Computed values

MACE-MPA-0 (machine-learned potential) gives Ga2Al4FeY2 (No. 139) a cell volume V (18 atoms) of 327.1 Å³.
MACE-MPA-0+D3(BJ) (machine-learned potential) gives Ti2La2O7 (No. 12) a volume of the conventional unit cell (Z = 2) of 364.7 Å³ and a volume per atom of 16.58 Å³.
r2SCAN predicts that Pd12Fe6N (No. 166) has a unit cell volume (hexagonal axes, 57 atoms) of 784.3 Å³.
vdW-DF3-opt2 predicts that WC-type NbN (No. 187) has a unit cell volume of 21.64 Å³, a number of formula units Z of 1 and a volume per atom of 10.82 Å³.